DFT results

Compound; Space group; Functional; Volume-normalized absorption cross section of a small nanosphere in water (400–700 nm) [μm²/μm³]; Volume-normalized absorption cross section of a small nanosphere in water (700–1350 nm) [μm²/μm³]
Ac2MgGa7; P-4m2; DFT-r2SCAN; 10; 4.1
MgPd4Sn3; I4/mmm; DFT-r2SCAN; 24; 3.6
AlHfRh₂; I4/mmm; DFT-r2SCAN; 16; 3.5
Zr₅Sb; Cmmm; DFT-r2SCAN; 14; 5.0
Ca2IrCu; P4/mmm; DFT-r2SCAN; 30; 3.8
Li4Ga; R-3m; DFT-r2SCAN; 40; 3.1
GaPt₂BaGe; P4/nmm; DFT-r2SCAN; 26; 6.3
Y2Au3Al4Ge; P-4m2; DFT-r2SCAN; 16; 6.2
AlNi₁₂VTi₂; P6̄m2; DFT-r2SCAN; 8.8; 2.1
LiZrP; I4/mmm; DFT-r2SCAN; 20; 5.9
MgInGa4; F-43m; DFT-r2SCAN; 2.8; 0.74
Ga₂AgSc; Cmcm; DFT-r2SCAN; 14; 4.8
IrNi₂Sr₂; Immm; DFT-r2SCAN; 17; 5.3
GaPtPd; Pnma; DFT-r2SCAN; 18; 4.5
IrTe₂S₆; C2/m; r²SCAN+rVV10; 5.0; 3.2
PtTi₂Si₂; C2/m; DFT-r2SCAN; 14; 4.9